Simulation summary

Compound & Space group & Theory & Result \\
\hline
BeInAl2AsSe4 & P1 & r²SCAN & unit cell volume (18 atoms) 432.9 Å³ \\
cesium rubidium oxide CsRbO & F4̄3m & r2SCAN+rVV10 & unit cell volume (12 atoms) 329.9 Å³ \\
scandium niobium oxide ScNbO₄ & Cmcm & GGA-PBEsol & unit cell volume 337.6 Å³; number of formula units Z 4 \\
copper iron silicide Cu₃FeSi₄ & R3 & GGA-PBE & unit cell volume (hexagonal axes) 299.4 Å³; number of formula units Z 3 \\
hafnium tungsten nitride HfW₂N & Cmmm & GGA-PBEsol & unit cell volume 114.8 Å³; number of formula units Z 2 \\
strontium neptunium bromide SrNpBr₆ & R3̄ & r2SCAN+rVV10 & unit cell volume (hexagonal axes) 837.8 Å³; number of formula units Z 3; volume per atom 34.91 Å³ \\
indium copper oxide InCu₃O₂ & P2 & GGA-PBE & unit cell volume 193.9 Å³; number of formula units Z 2 \\
indium gallium phosphide In₂GaP₃ & P3m1 & PET-OMAD-S (machine-learned potential) & unit cell volume (Z = 2) 283.8 Å³ \\
TaRhRuCu intermetallic & F4̄3m & GGA-PBEsol & unit cell volume 223.8 Å³; number of atoms in the cell 16 \\
ZrBi intermetallic & P4/nmm & SG4 & unit cell volume (4 atoms) 97.99 Å³ \\
niobium tungsten sulfide NbWS₄ & P6̄m2 & GFN1-xTB (tight binding) & unit cell volume 100.8 Å³; number of formula units Z 1 \\
Fe₅O₁₂Tb₃ garnet & - & PBE+U & unit cell volume (160 atoms) 1965 Å³; volume per atom 12.28 Å³ \\
CrB-type CaSi & - & GGA-PBE & unit cell volume 189.9 Å³; number of formula units Z 4 \\
CsCl-type CaPd & Pm3̄m & PET-OMat-S (machine-learned potential) & unit cell volume 44.38 Å³; number of atoms in the cell 2 \\
tetragonal GeP & - & WC & unit cell volume 70.50 Å³; number of atoms in the cell 4; volume per atom 17.62 Å³ \\
Sc₃Bi₂ intermetallic & R3̄m & r2SCAN+rVV10 & unit cell volume (hexagonal axes, 30 atoms) 801.8 Å³; volume per atom 26.73 Å³ \\
KRb3F8 & Immm & r²SCAN & unit cell volume 435.2 Å³; number of atoms in the cell 24 \\
zirconium nickel germanide ZrNi₂Ge & P6₃/mmc & SevenNet-0 (machine-learned potential) & unit cell volume (Z = 2) 116.6 Å³ \\
GeNiPdSiSr & Pma2 & r²SCAN & unit cell volume 357.3 Å³; number of formula units Z 4 \\
AgCu₃Al₂ intermetallic & P3m1 & GGA-PBEsol & unit cell volume 81.53 Å³; number of formula units Z 1 \\
4H-CSi & P6₃mc & AM05 & unit cell volume 82.34 Å³; number of formula units Z 4; volume per atom 10.29 Å³ \\
Ta3V2Si & Cmmm & r²SCAN & unit cell volume (12 atoms) 187.2 Å³ \\
cubic NZr & - & PET-OMat-S (machine-learned potential) & unit cell volume (Z = 4) 97.08 Å³ \\
chromium tin tantalum oxide CrSn₂TaO₈ & Immm & GGA-PBEsol & unit cell volume (Z = 4) 550.0 Å³ \\